First-principles data

We ran r2SCAN+rVV10 on the (112) surface of Ba5Sb3F in I4/mcm (ending in half a plane of Ba2F2 over Ba) and found that its surface energy σ is 0.57 J/m^2.

We ran SevenNet-0 (machine-learned potential) on the (100) face of KEuPdO3 in C2/m (slab thickness = 12.6 Å) and found that its surface energy σ is 0.49 J/m^2.

When the (010) face of HgBiSb in C2/m is calculated with r2SCAN+rVV10, the surface energy σ is 0.39 J/m^2.

We ran r2SCAN meta-GGA on the (001) face of ScHfSn in P4/nmm and found that its surface energy σ is 0.79 J/m^2.

We ran r2SCAN+rVV10 on the (01-18) face of CuPt-ordered InSb0.5As0.5 in R3m and found that its surface energy σ is 0.59 J/m^2.

We ran PET-OMat-S (machine-learned potential) on the (10-10) surface of Hf2Zr7 in P-62m (14.9 Å film) and found that its surface energy σ is 1.73 J/m^2.

We ran r2SCAN meta-GGA on the (211) face of CaCu4P2 in P42/mnm (terminated by Cu over CuP) and found that its surface energy σ is 1.00 J/m^2.

When the (11-20) surface of InAu2Sb in R-3m (8.3 Å film) is calculated with DFT (PBEsol), the surface energy σ is 0.58 J/m^2.

We ran r2SCAN meta-GGA on the (111) face of TiNiPt2 in P4/mmm (spin polarization neglected) and found that its surface energy σ is 2.00 J/m^2.

When the (110) face of Ti4NbRu5 in P4/mmm (slab thickness = 8.7 Å) is calculated with r2SCAN+SOC (remark: doubtful: it includes the strain energy of another functional's geometry), the surface energy σ is 2.63 J/m^2.

When the (100) face of La2Y2Ge2O in I4/mmm (slab thickness = 11.3 Å) is calculated with HISS (remark: doubtful: it includes the strain energy of another functional's geometry), the surface energy σ is 1.09 J/m^2.

We ran r2SCAN meta-GGA on the (103) face of ThPdSi in I41md and found that its surface energy σ is 1.54 J/m^2.

When the (01-12) face of Ba2NiIrO6 in R-3m is calculated with r2SCAN meta-GGA, the surface energy σ is 0.95 J/m^2.

When the (111) face of Cu2C3S3 in P-1 (terminated by Cu over Cu2C6S6) is calculated with r2SCAN meta-GGA, the surface energy σ is 0.16 J/m^2.

When the (11-20) surface of Ba5Sr2Au2 in P-3m1 (6.7 Å film) is calculated with r2SCAN meta-GGA, the surface energy σ is 0.41 J/m^2.

When the (110) face of TiSn2O4 in P42/mbc (terminated by Sn over O) is calculated with r2SCAN meta-GGA, the surface energy σ is 0.29 J/m^2.

We ran r2SCAN+rVV10 on the (10-10) face of Ca5Sb3 in P63/mcm and found that its surface energy σ is 0.79 J/m^2.

When the (100) face of rock-salt vanadium carbide is calculated with r2SCAN meta-GGA, the surface energy σ is 1.34 J/m^2. Measurements on VC (Fm-3m) find a mean surface energy of 1.35 J/m².

When the (100) surface of K3OBr in P4/mbm (10.9 Å film) is calculated with r2SCAN+D4, the surface energy σ is 0.33 J/m^2.

We ran r2SCAN meta-GGA on the (001) face of CuAsTe in Pbcn and found that its surface energy σ is 0.33 J/m^2.

We ran r2SCAN meta-GGA on the (10-10) surface of LaYNi2P2 in P-3m1 (ending in Ni (out of NiP) over P (out of NiP) and LaY) and found that its surface energy σ is 1.50 J/m^2.

We ran PET-OMat-S (machine-learned potential) on the (10-10) face of MgSc2B6 in P6/mmm (slab thickness = 14.0 Å) and found that its surface energy σ is 2.81 J/m^2.

When the (110) face of Na3Cd2Cl7 in Cmc21 is calculated with r2SCAN meta-GGA (remark: perhaps lowered by a distortion), the surface energy σ is 0.28 J/m^2.

We ran r2SCAN meta-GGA on the (301) face of RbBa2GeO4F in I4/mcm and found that its surface energy σ is 0.71 J/m^2.